Computed values

compound; symmetry; functional; volume after relaxation with a machine learning potential [Å³ per atom]; ML-potential energy of formation for structures optimised with the same potential [eV per atom]; formation energy with respect to competing phases, with relaxations and energies from the same ML interatomic potential [meV atom⁻¹]
LaAg₄; I4/mmm; the learned potential PET-MAD, at its own relaxed structure and not DFT's; 22.08; -0.130; 97